First-principles data

- triclinic C₈H₇IO₂Ru [P1̄, No. 2]: r2SCAN+rVV10 VB1–VB2 splitting 0.05 eV
- AgInSnS4 [Imma]: r2SCAN meta-GGA VB1–VB2 splitting 0.06 eV
- triclinic C₁₄H₁₇BF₂N₄ [P1̄, No. 2]: r2SCAN+rVV10 VB1–VB2 splitting 0.10 eV
- tetragonal HgNaCsSe [P4/nmm, No. 129]: r2SCAN+rVV10 VB1–VB2 splitting 0.00 eV
- monoclinic HgTlICl₂ [P2₁/m, No. 11]: r2SCAN+rVV10 VB1–VB2 splitting 0.00 eV
- monoclinic PdAg₂SrF₆ [P2₁/c, No. 14]: r2SCAN meta-GGA VB1–VB2 splitting 0.00 eV
- triclinic C₁₈H₂₀Au₂N₈ [P1̄, No. 2]: r2SCAN+rVV10 VB1–VB2 splitting 0.39 eV
- tetragonal HfSrLi₂F₈ [I4̄, No. 82]: r2SCAN meta-GGA VB1–VB2 splitting 0.00 eV
- monoclinic V₂Cs₄S₇ [C2/m, No. 12]: r2SCAN+rVV10 VB1–VB2 splitting 0.19 eV
- triclinic C₂₂H₂₂N₂O₆ [P1̄, No. 2]: r2SCAN+rVV10 VB1–VB2 splitting 0.23 eV
- N-Nb2O5 [C2/m]: r2SCAN meta-GGA VB1–VB2 splitting 0.01 eV
- Sc3InS6 [R3]: r2SCAN meta-GGA VB1–VB2 splitting 0.01 eV
- orthorhombic RhLaH₄ [Immm, No. 71]: r2SCAN meta-GGA VB1–VB2 splitting 0.69 eV
- orthorhombic Ta₅KO₁₃ [Pbcm, No. 57]: r2SCAN meta-GGA VB1–VB2 splitting 0.00 eV
- orthorhombic SnMgAsP [I2₁2₁2₁, No. 24]: r2SCAN+rVV10 VB1–VB2 splitting 0.01 eV
- monoclinic Cd₃Te₂Se [Cc, No. 9]: r2SCAN+rVV10 VB1–VB2 splitting 0.00 eV
- CsRbPdBr4 [Pmmm]: r2SCAN+rVV10 VB1–VB2 splitting 0.00 eV
- trigonal PdAgLiBr₆ [P3̄1c, No. 163]: r2SCAN+rVV10 VB1–VB2 splitting 0.00 eV
- triclinic C₇H₁₃Cl₂Mo₂NO₆ [P1̄, No. 2]: r2SCAN+rVV10 VB1–VB2 splitting 0.06 eV
- tetragonal VTaO₅ [P4/n, No. 85]: r2SCAN meta-GGA VB1–VB2 splitting 0.00 eV
- orthorhombic BiAg₂Rb₄As [Amm2, No. 38]: r2SCAN+rVV10 VB1–VB2 splitting 0.09 eV
- rhombohedral Pm₃LaCs₄Se₈ [R3̄m, No. 166]: r2SCAN+rVV10 VB1–VB2 splitting 0.00 eV
- monoclinic ErNa₃Br₆ [C2, No. 5]: r2SCAN+rVV10 VB1–VB2 splitting 0.01 eV
- orthorhombic InAgRb₂As₂ [Ibam, No. 72]: r2SCAN+rVV10 VB1–VB2 splitting 0.00 eV
- monoclinic DyLiO₂ [P2₁/c, No. 14]: r2SCAN meta-GGA VB1–VB2 splitting 0.00 eV
- triclinic C₂₈H₂₂Ag₂Cl₂O₈ [P1̄, No. 2]: r2SCAN+rVV10 VB1–VB2 splitting 0.80 eV
- rhombohedral LaHBrF [R3̄m, No. 166]: r2SCAN+rVV10 VB1–VB2 splitting 0.22 eV
- triclinic C₁₇H₁₄N₂O₂ [P1̄, No. 2]: r2SCAN+rVV10 VB1–VB2 splitting 0.03 eV
- triclinic C₁₁H₁₈N₄O₅SZn [P1̄, No. 2]: r2SCAN+rVV10 VB1–VB2 splitting 0.05 eV
- C15H8OCl4 [P1]: r2SCAN+rVV10 VB1–VB2 splitting 0.43 eV
- triclinic C₂₆H₃₄I₂N₆Ni [P1̄, No. 2]: r2SCAN+rVV10 VB1–VB2 splitting 0.01 eV
- orthorhombic BiAu₂Rb₄P [Amm2, No. 38]: r2SCAN+rVV10 VB1–VB2 splitting 0.65 eV